First-principles data

crystal & symmetry & system & theory & remark & result \\
\hline
Ag2BeSiS4 & I-4, no. 82 & Be(Si) & r2SCAN with HSE06 band edges & further charges may be stable & (-/2-) double acceptor level above the valence band 1.32 eV; (-/2-) double acceptor level below the conduction band 2.06 eV \\
Zn5TeSe4 & I-4m2, no. 119 & V(Te) & DFT-HSE06 & - & (2+/0) transition level above the valence band 1.07 eV; (2+/0) transition level below the conduction band 1.00 eV \\
Zn2Si2As3P & C2, no. 5 & V(As), Wyck. 4c, x/a = 0.25, y/b = 0.76, z/c = 0.26 & DFT-HSE06 & - & (+/0) donor level above the valence band 0.63 eV; (+/0) donor level below the conduction band 1.16 eV; (0/-) acceptor level above the valence band 0.73 eV; (0/-) acceptor level below the conduction band 1.06 eV; (-/2-) double acceptor level above the valence band 1.64 eV; (-/2-) double acceptor level below the conduction band 0.15 eV \\
MoTeO6 & R-3, no. 148 & H(i) & r2SCAN with HSE06 band edges & - & (+/-) transition level above the valence band 2.73 eV; (+/-) transition level below the conduction band 0.14 eV \\
BaSi2O2N2 & Pbcn, no. 60 & vanadium-for-Si substitution & DFT-HSE06 & - & (+/0) donor level above the valence band 2.04 eV; (+/0) donor level below the conduction band 2.40 eV; (0/-) acceptor level above the valence band 3.26 eV; (0/-) acceptor level below the conduction band 1.18 eV \\
AgMg2GaTe4 & I-42m, no. 121 & Ni(Mg) & DD-RSH-CAM & - & (0/-) acceptor level above the valence band 2.44 eV; (0/-) acceptor level below the conduction band 0.23 eV \\
trilithium heptaphosphide & P212121, no. 19 & As(P), on the 4a site, fractional coordinates 0.03, 0.93, 0.23 & DFT-HSE06 & - & (0/2-) transition level above the valence band 2.22 eV; (0/2-) transition level below the conduction band 0.32 eV \\
zinc-blende ZnTe & - & Zr(Zn) & DD-RSH-CAM & - & (2+/+) double donor level above the valence band 0.84 eV; (2+/+) double donor level below the conduction band 1.97 eV; (+/0) donor level above the valence band 1.60 eV; (+/0) donor level below the conduction band 1.20 eV \\
InAl3As4 & P-43m, no. 215 & Al(i) & DFT-HSE06 & further charges may be stable & (3+/2+) triple donor level above the valence band 0.96 eV; (3+/2+) triple donor level below the conduction band 1.22 eV; (2+/+) double donor level above the valence band 1.04 eV; (2+/+) double donor level below the conduction band 1.14 eV; (+/0) donor level above the valence band 2.09 eV; (+/0) donor level below the conduction band 0.09 eV \\
Zn3SeS2 & Cc, no. 9 & Al(Zn), on the 4a site, fractional coordinates 0, 0.08, 0 & DFT-HSE06 & - & (+/0) donor level above the valence band 2.95 eV; (+/0) donor level below the conduction band 0.03 eV \\
AgInTeS & Cc, no. 9 & V(Te) & DFT-HSE06 & - & (2+/0) transition level above the valence band 0.32 eV; (2+/0) transition level below the conduction band 0.83 eV \\
monoclinic hafnium dioxide & - & V(Hf)–Sn(Hf) center & DFT-HSE06 & the host may rearrange around Sn_Hf–v_Hf(-1); the host may rearrange around Sn_Hf–v_Hf(-2); Sn_Hf–v_Hf can rearrange into a lower defect & (-/2-) double acceptor level above the valence band 2.01 eV; (-/2-) double acceptor level below the conduction band 3.68 eV \\
alpha-quartz silicon(IV) oxide & P3221, no. 154 & Li(i)–V(Si) center & PBE0 & the host may rearrange around v_Si–Li_i(0); the host may rearrange around v_Si–Li_i(-1) & (0/-) acceptor level above the valence band 3.01 eV \\
lithium ditungstate & P-1, no. 2 & N(O), 2i position, fractional coordinates 0.05, 0.11, 0.63 & r2SCAN with HSE06 band edges & - & (3+/2+) triple donor level above the valence band 0.58 eV; (3+/2+) triple donor level below the conduction band 4.53 eV; (2+/+) double donor level above the valence band 1.32 eV; (2+/+) double donor level below the conduction band 3.79 eV; (+/0) donor level above the valence band 1.56 eV; (+/0) donor level below the conduction band 3.55 eV \\
Al2(CN2)3 & R-3c, no. 167 & Be(Al) & DFT-HSE06 & further charges may be stable & (0/-) acceptor level above the valence band 0.86 eV; (0/-) acceptor level below the conduction band 3.32 eV \\
lead zirconate titanate 50/50 & R3m, no. 160 & As(Ti) & DD-RSH-CAM & - & (+/-) transition level above the valence band 2.74 eV; (+/-) transition level below the conduction band 1.61 eV \\
Cu2CdGeSeS3 & Cm & F on S's site, site 2a at 0.89 0 0.75 & DD-RSH-CAM & - & (+/-) transition level above the valence band 1.38 eV; (+/-) transition level below the conduction band 0.49 eV \\
MgGa2SiN4 & I-42m, no. 121 & Si(Ga) & DFT-HSE06 & - & (+/0) donor level above the valence band 4.15 eV; (+/0) donor level below the conduction band 0.05 eV \\
monoclinic zirconium oxide & - & Si(Zr)–Nb(Zr) center & DFT-HSE06 & some electrons of Nb_Zr–Si_Zr(-2) may be the host's own & (-/2-) double acceptor level above the valence band 4.78 eV; (-/2-) double acceptor level below the conduction band 0.43 eV; (2-/3-) triple acceptor level above the valence band 5.01 eV; (2-/3-) triple acceptor level below the conduction band 0.19 eV \\
La3SbO3 & C2/m, no. 12 & Zr(La), 4i position, fractional coordinates 0.13, 0, 0.9 & DFT-HSE06 & - & (+/0) donor level above the valence band 0.69 eV; (+/0) donor level below the conduction band 0.60 eV; (0/-) acceptor level above the valence band 0.93 eV; (0/-) acceptor level below the conduction band 0.37 eV; (-/2-) double acceptor level above the valence band 0.94 eV; (-/2-) double acceptor level below the conduction band 0.36 eV \\
MgCdTeSe & R3m, no. 160 & V(Mg) & DD-RSH-CAM & further charges may be stable & (2+/2-) transition level above the valence band 0.50 eV; (2+/2-) transition level below the conduction band 1.85 eV \\
zincite (zinc monoxide) & - & Sn(Zn)–Cu(Zn) center & DFT-HSE06 & at or just beyond a band edge in HSE06 & (+/0) donor level above the valence band 2.81 eV; (+/0) donor level below the conduction band -0.28 eV \\
SrAl2Sb2O7 & R32, no. 155 & V(O), Wyckoff position 18f (-0.0, 0.61, 0.07) & DD-RSH-CAM & further charges may be stable & (2+/+) double donor level above the valence band 2.60 eV; (2+/+) double donor level below the conduction band 3.09 eV; (+/0) donor level above the valence band 2.67 eV; (+/0) donor level below the conduction band 3.01 eV \\
lithium hexatitanate & C2/m, no. 12 & H(i) & DD-RSH-CAM & - & (+/0) donor level above the valence band 4.41 eV; (+/0) donor level below the conduction band 1.71 eV \\